GGA-PBEsol predicts that NaCl has a volume of the unit cell (8 atoms) of 175.9 Å³.

optB88-vdW gives rhombohedral Pt5Zn3 [R-3m] a unit cell volume (hexagonal axes, Z = 3) of 362.2 Å³.

GGA-PBEsol predicts that cubic CaH2 [Fm-3m] has a unit cell volume (12 atoms) of 154.6 Å³ and a volume per atom of 12.89 Å³.

rVV10 gives monoclinic BiInSb2Se6 [Cm] a unit-cell volume (Z = 2) of 566.3 Å³.

r²SCAN predicts that BeCu2SiS4 [Ama2] has a unit cell volume of 533.7 Å³, a number of formula units Z of 4 and a volume per atom of 16.68 Å³.

rev-vdW-DF2 predicts that orthorhombic Al3B5N8 [Pmm2] has a unit cell volume of 164.2 Å³ and a number of atoms in the cell of 16.

GGA-PBEsol gives orthorhombic CdSO4 [Cmcm] a unit-cell volume (Z = 4) of 292.4 Å³ and a volume per atom of 12.18 Å³.

r2SCAN+rVV10 gives beta-Tl2UO2(TeO3)2 a unit cell volume of 917.8 Å³ and a number of atoms in the cell of 52.

PET-OMat-S (machine-learned potential) predicts that Mn2Ag4GaSn [R-3m] has a unit cell volume (hexagonal axes) of 422.9 Å³ and a number of formula units Z of 3.

GGA-PBEsol predicts that cubic Co2AgS4 [Fd-3m] has a cell volume V (56 atoms) of 886.3 Å³ and a volume per atom of 15.83 Å³.

r²SCAN gives TiIrGe [P-62m] a unit-cell volume of 137.4 Å³ and a number of atoms in the cell of 9.

rev-vdW-DF2 gives orthorhombic La2Sc2HfZrPt4 [C222] a cell volume of 456.2 Å³, a number of atoms in the cell of 20 and a volume per atom of 22.81 Å³.